Simulation summary

Phosphorus incorporated on the sulfur sublattice in monoclinic Ag2 In2 S5 Zn1 (space group No. 8) was studied in the study of a defect (r²SCAN, along one configuration coordinate), where its defect luminescence FWHM at 300 K equals 0.23 eV and its Huang-Rhys factor of the defect equals 8.0.
Within the study of a defect (r²SCAN+rVV10, along one configuration coordinate), iron incorporated on the phosphorus sublattice in orthorhombic F2 N1 P1 (space group No. 36) is found to have a defect luminescence FWHM at 300 K of 0.72 eV and a Huang-Rhys factor of the defect of 7.3.